| Crystal | Symmetry | Method | Result |
|---|---|---|---|
| Hf₂NiGeSi | C2/m, #12 | r2SCAN | bare plasma frequency ω_pl 2.88 eV; √⟨v_F²⟩ 2.93 ×10⁵ m/s; ρ_0 × λ 21.2 ×10⁻¹⁶ Ω m²; min. plasma freq. 2.73 eV; maximum plasma frequency 3.11 eV; ρ × λ (best axis) 19.4 ×10⁻¹⁶ Ω m² |
| Cr₃IrN | Pm3̄m, #221 | r2SCAN | bare plasma frequency ω_pl 4.77 eV; √⟨v_F²⟩ 4.22 ×10⁵ m/s; ρ_0 × λ 10.0 ×10⁻¹⁶ Ω m²; transport spin polarization P_t 14 % |